Computed values

amorphous Ge₅Te₅₂Se₄₃ (at.%)
functional: r²SCAN+rVV10
remark: a learned potential made the glass; its conductivities tend to be high
amorphous limit of thermal conductivity (Cahill–Pohl) at room temperature: 0.22 W/m·K
high-temperature k_min from the Cahill model: 0.22 W/m·K
speed of sound (longitudinal): 2.04 km/s
shear wave velocity: 1.05 km/s

amorphous Si₀.₅₅La₀.₂₆Zr₀.₁₉O₁.₀₃₄N₀.₅₅₇
functional: r²SCAN+rVV10
remark: a learned potential made the glass
amorphous limit of thermal conductivity (Cahill–Pohl) at room temperature: 1.0 W/m·K
high-temperature k_min from the Cahill model: 1.1 W/m·K
speed of sound (longitudinal): 5.77 km/s
shear wave velocity: 3.02 km/s